Calculated properties

r2SCAN run on LaPd2AlSn (P4/nmm) finished: cell volume per atom = 21 Å3/atom
r2SCAN+rVV10 run on CuPtSe4 (C2/m) finished: cell volume per atom = 19 Å3/atom